DFT results

HSE06 + spin-orbit coupling run on InAs/GaSb on InAs(001) finished: conduction-band edge of GaSb above that of InAs = 0.898 eV, valence-band edge of InAs above that of GaSb = -0.588 eV, calculated band gap E_g of InAs = 0.300 eV, calculated band gap E_g of GaSb = 0.610 eV; vs experiment: the interface of GaSb with InAs: conduction band offset 0.88 eV (in size), valence band offset 0.51 eV (GaSb's edge is the higher, broken-gap lineup; from measured gap break plus InAs gap)
r2SCAN+rVV10 with HSE06 band edges run on Pnma NiGe(001) on Fd-3m C(100) (remark: this method failed a lab check: a barrier's change between two metals on one substrate) finished: n-type Schottky barrier = 4.72 eV, p-type Schottky barrier = 0.583 eV